Calculated properties

Neutral V_Ru in orthorhombic CaRuGa2 (Pnma) (Ru-rich) was studied in DFT (r2SCAN), where its formation energy without structural relaxation equals 1.39 eV and its change in net magnetisation equals 0.0 μ_B. Within DFT (r2SCAN), neutral V_H in epsilon-zinc hydroxide (site 4a at 0.03 0.14 0.84, H-rich) is found to have a formation energy without structural relaxation of 3.03 eV and a change in net magnetisation of 1 μ_B.